| Compound | Symmetry | Functional | Result |
|---|---|---|---|
| cubic LuAgZn2 | Fm-3m | PET-OMat-S (machine-learned potential) | unit cell volume (16 atoms) 286.7 Å³; volume per atom 17.92 Å³ |
| cubic VPd3B | Pm-3m | DFT (PBE) | unit cell volume (Z = 1) 72.35 Å³ |
| tetragonal La4RhPd | P4/mcc | SevenNet-l3i5 (machine-learned potential) | unit cell volume (Z = 2) 344.4 Å³; volume per atom 28.70 Å³ |
| Fe6CoAl | P4/mmm | DFT-LDA | unit cell volume 86.19 Å³; number of atoms in the cell 8; volume per atom 10.77 Å³ |
| tetragonal MgPd5Ga | P4/mmm | r2SCAN meta-GGA | unit cell volume (Z = 1) 110.5 Å³ |
| monoclinic Cu2ZnO4 | P2/c | r2SCAN meta-GGA | unit cell volume (14 atoms) 154.8 Å³ |
| ScSbSe2S | Pm | BEEF-vdW | unit cell volume (10 atoms) 273.8 Å³ |
| α-Ti | P63/mmc | DFT (PBEsol) | unit cell volume 33.35 Å³; number of atoms in the cell 2; volume per atom 16.67 Å³ |